Formula  Symmetry  Method  Unit cell volume [Å³]  Number of atoms in the cell
orthorhombic B5N3As2  Amm2, #38  PET-OMAD-S (machine-learned potential)  221.2  20